r2SCAN+U run on GaFe₂O₄ (space group C2/c, #15) finished: energy above the ground-state hull = 15 meV per atom, ρ = 5.48 g/cm3
r2SCAN+rVV10 run on rocksalt calcium selenide (space group Fm-3m, #225) finished: 4p-projected electron count per Se site in the occupied bands = 5.4, occupied Se 4p band centre relative to the VBM = -1.55 eV
r2SCAN run on Zn2Ge2AsP3 (space group C2) finished: dimensionless Fröhlich hole–phonon coupling constant = 0.118, stabilisation energy of the hole polaron = 5.0 meV, average ħω_LO = 42 meV
r2SCAN run on CuInTi4Se8 (space group R3m) finished: bulk modulus B0 = 74 GPa
HSE06 run on SnPbMg2Se2Te2 (space group P3m1), -3% biaxial strain in the (0001) plane finished: calculated band gap = 1.31 eV
r2SCAN run on Ag2CdGeSe4 (space group Pna21) finished: volume per atom = 26.4 Å³ per atom
LDA run on Sn₃S₄Se₂ (space group R3, #146), 2D sheet, 3 ML finished: energy of cleavage = 0.29 J m-2
a learned potential, on a structure that the potential relaxed and DFT didn't run on Ir₂Mn₂V₃B₁₂ (space group P-3m1, #164) finished: volume after relaxation with a machine-learning interatomic potential instead of DFT = 8.37 Å³ per atom, formation energy from a machine-learning potential on its own relaxed structure without DFT relaxation = -0.429 eV per atom, energy relative to competing phases from a machine-learning potential, on a geometry optimized with the potential but not with DFT = 60 meV per atom